| compound | symmetry | system | theory | remark | result |
|---|---|---|---|---|---|
| YRh2B2 | Fddd | - | PET-OMAD-S (machine-learned potential) | - | GH 24.34 GPa; VRH Young's modulus 69.86 GPa; Poisson's ratio from the Hill-averaged bulk and shear moduli 0.435; longitudinal acoustic velocity (polycrystalline average) 5.302 km/s; vt (polycrystal) 1.798 km/s; Debye temperature (elastic) 252.9 K |
| ScInO3 | Pnma | - | r²SCAN | - | formation enthalpy -2.71 eV per atom |
| Cl1 Lu1 O4 Sb2 | P4/mmm | (100) in-plane biaxial strain of +2.4% | r²SCAN | - | minimum optical phonon frequency ω_min at the Γ point (imaginary modes negative) 60.18 1/cm; relative permittivity εr (electronic contribution, averaged over directions) 5.389; polarization-averaged long-wavelength refractive index 2.321 |
| C8H6Cl2HgN4 | P2/c | - | r2SCAN+rVV10 | - | CBM effective mass 4.00 m₀ |
| Mg1 O10 P2 V2 | P1 | - | r2SCAN+U | - | mean Bader charge on magnesium atoms 1.78 e; mean Bader charge on vanadium atoms 2.28 e; mean Bader charge on phosphorus atoms 3.89 e; mean Bader charge on oxygen atoms -1.41 e |
| YPd2AgGa2 | P-3m1 | - | r²SCAN | - | silver electric field gradient (Vzz) 3.26 ×10²¹ V/m²; (Vxx − Vyy)/Vzz at the Ag site 0.00; gallium electric field gradient (Vzz) 7.82 ×10²¹ V/m²; (Vxx − Vyy)/Vzz at the Ga site 0.00; Ga NQCC (absolute value) 32.3 MHz; highest NQR transition frequency for Ga 16.2 MHz |
| Ca3 Pb1 Se4 | Cmmm | - | r2SCAN+rVV10 | - | closest Ca–Se contact distance 2.94 Å; closest Pb–Se contact distance 3.04 Å |
| Cs2 Se2 Te1 | Cmc2_1 | neutral Te vacancy defect, Te-rich chemical potentials | r2SCAN+rVV10 | - | ΔEf 1.12 eV |
| Li36Ni9Ge2O31 | C2 | - | r2SCAN+U | the magnetic order is undecided | largest local moment 1.69 μ_B; Js 0.30 T; FM stabilisation energy against the most favourable competing order 0.0 meV per magnetic atom |
| Hf5 P2 Te4 | R-3m | - | HSE | - | theoretical band gap with SOC 0.00 eV |
| Co1 Ga1 Mg1 O4 | P4_122 | - | r2SCAN+U | - | vibrational Helmholtz free energy at 50 K 81 meV/atom; vibrational Helmholtz free energy at 100 K 80 meV/atom; vibrational Helmholtz free energy at 200 K 75 meV/atom; vibrational Helmholtz free energy at 298 K 65 meV/atom; vibrational Helmholtz free energy at 600 K -2 meV/atom; vibrational Helmholtz free energy at 1000 K -143 meV/atom |
| Ni1 Pt1 Zn2 | I4/mmm | - | r²SCAN | - | 3d-projected electron count per Ni site in the occupied bands 9.1; centroid of the occupied Ni 3d PDOS (EF = 0) -1.45 eV; 5d-projected electron count per Pt site in the occupied bands 9.3; centroid of the occupied Pt 5d PDOS (EF = 0) -3.64 eV; 3d-projected electron count per Zn site in the occupied bands 10; centroid of the occupied Zn 3d PDOS (EF = 0) -7.42 eV |
| Dy1 Pt1 Sb1 | F-43m | - | r²SCAN | - | bulk modulus 110 GPa |
| Ba3 P6 Si4 | P2_1/m | - | r²SCAN | - | mean atoms-in-molecules (AIM) basin volume for Ba 26.7 Å^3; mean atoms-in-molecules (AIM) basin volume for Si 12.2 Å^3; mean atoms-in-molecules (AIM) basin volume for P 31.3 Å^3 |
| Na1 O3 P1 | Pnma | - | r²SCAN | - | closest P–O contact distance 1.48 Å; closest Na–O contact distance 2.25 Å |
| monolayer SnSe2 stacked on monolayer WSe2 | - | - | r2SCAN+rVV10 | - | binding energy per unit area 14.98 meV/Å²; vertical distance between the layers 3.557 Å; interfacial dipole shift 0.047 eV |